Calculated properties

formula  symmetry  system  theory  remark  result
YSbS3  #11  -  r2SCAN+rVV10  -  Y root mean square displacement (1D RMSD) at 298 K 0.090 Å; Sb root mean square displacement (1D RMSD) at 298 K 0.101 Å; S root mean square displacement (1D RMSD) at 298 K 0.094 Å
Sn2MgO3  #62  native oxygen interstitial, defect formation energy minimized over growth conditions  r2SCAN with HSE06 band edges  further charges may be stable  defect formation energy E^f for a mid-gap Fermi level 0.87 eV
Ca5Sn3Br  C2/m  -  r2SCAN  -  formation energy from the elements -1.01 eV per atom
InAl11O17  P63/mmc  -  r2SCAN  -  In 5s PDOS per atom integrated over occupied states 1.8; VBM-referenced center of mass of the occupied In 5s partial DOS -1.21 eV; In 5p PDOS per atom integrated over occupied states 0.4; VBM-referenced center of mass of the occupied In 5p partial DOS -3.05 eV; Al 3p PDOS per atom integrated over occupied states 0.7; VBM-referenced center of mass of the occupied Al 3p partial DOS -5.20 eV
palmierite-type Nb2Ba3O8  -  niobium-site scandium, substituted fraction x = 1/4  RS-DDH  -  calculated widest gap in the density of states around E_F 3.987 eV; calculated energy gap between occupied and unoccupied states 1.844 eV; total magnetization of the cell 2 μ_B; maximum local spin moment 0.592 μ_B
Al4Pt3PdCa2  #115  -  r2SCAN  -  modulus of rigidity (G) 21.3 GPa; Young's modulus (Y) 60.1 GPa; Poisson ratio 0.41; density ρ 7.81 g/cm³; bulk modulus of elasticity 108 GPa; universal anisotropic index 1.5
P63/mmc Ru(10-11) on P21/c TaON(100)  -  -  r2SCAN+rVV10  this method failed a lab check: work of separation  work per unit area to separate the interface into two free surfaces 1.96 J m-2
SnCoMg  #129  -  r2SCAN  -  average net Bader charge per Mg atom 1.56 e; average net Bader charge per Co atom -0.72 e; average net Bader charge per Sn atom -0.85 e
Co3Ge2Si  #1  -  r2SCAN  -  mean Co Bader volume 10.9 Å³; mean Ge Bader volume 12.5 Å³; mean Si Bader volume 11.2 Å³
TiMg3O4  #139  -  r2SCAN+U  -  formation energy from the elements -2.85 eV per atom
MoV  #129  superlattice period 2 + 2  PBEsol  -  cell volume per atom 14.1 A^3/atom
V2Ti2O7  #1  -  r2SCAN+U  -  fully spin-polarised energy range at the top of the valence band 2.81 eV; E_CBM(opposite spin) − E_CBM 0.07 eV